DFT results

Formula & Space group & observed & Method & Result \\
\hline
triclinic Pb8Fe3F24 & P-1, #2 & - & r²SCAN+U & electron density of states mass 24 m_e; effective density of conduction states at 300 K 3e+21 per cm³; distance to the next conduction band of its spin 0.00 eV; distance to the conduction bottom of the other spin 1.83 eV; hole density of states mass 17 m_e; effective density of valence states at 300 K 1.8e+21 per cm³ \\
KBaFeO3 & Cmce & - & r²SCAN+U & electron density of states mass 24 m_e; effective density of conduction states at 300 K 3e+21 per cm³; distance to the next conduction band of its spin 0.00 eV; hole mass 14 m_e; hole density of states mass 13 m_e; effective density of valence states at 300 K 1.2e+21 per cm³ \\
BaAgTaS4 & P21/m & - & r²SCAN+rVV10 & electron density of states mass 3.5 m_e; effective density of conduction states at 300 K 1.6e+20 per cm³; distance to the next conduction band 0.03 eV; hole mass 1.7 m_e; hole density of states mass 2.7 m_e; effective density of valence states at 300 K 1.1e+20 per cm³ \\
2H-gallium monophosphide & - & GaP (F-43m): hole mass = 0.6 m_e (weighted average) & r²SCAN & electron density of states mass 1.1 m_e; effective density of conduction states at 300 K 2.8e+19 per cm³; distance to the next conduction band 0.27 eV; hole mass 0.61 m_e; hole density of states mass 0.98 m_e; effective density of valence states at 300 K 2.4e+19 per cm³ \\
orthorhombic RaDyAgTe3 & Cmcm, #63 & - & r²SCAN+rVV10 & electron density of states mass 0.59 m_e; effective density of conduction states at 300 K 1.1e+19 per cm³; distance to the next conduction band 0.27 eV; hole mass 0.44 m_e; hole density of states mass 0.49 m_e; effective density of valence states at 300 K 8.6e+18 per cm³ \\
triclinic MgB3O3(OH)5·5H2O & P-1, #2 & - & r²SCAN+rVV10 & electron density of states mass 0.55 m_e; effective density of conduction states at 300 K 1e+19 per cm³; distance to the next conduction band 1.54 eV; hole mass 13 m_e; hole density of states mass 12 m_e; effective density of valence states at 300 K 1e+21 per cm³ \\
monoclinic BaPt(SO4)2 & C2/m, #12 & - & r²SCAN & electron density of states mass 10 m_e; effective density of conduction states at 300 K 8.5e+20 per cm³; distance to the next conduction band 3.35 eV; hole mass 3.8 m_e; hole density of states mass 8.5 m_e; effective density of valence states at 300 K 6.3e+20 per cm³ \\
AgCu2PuCl8 & P-1 & - & r²SCAN+rVV10 & electron density of states mass 6.5 m_e; effective density of conduction states at 300 K 4.2e+20 per cm³; distance to the next conduction band of its spin 0.04 eV; distance to the conduction bottom of the other spin 1.32 eV; hole mass 6.9 m_e; hole density of states mass 6.4 m_e \\